First-principles data

With r2SCAN, we obtain for orthorhombic Pt3Si [Pnma] a volume of the unit cell of 237.3 Å³ and a number of atoms in the cell of 16. Calculations on trigonal InAlSbAs [P3m1] with PBEsol yield a volume of the unit cell of 342.0 Å³ and a number of formula units Z of 3.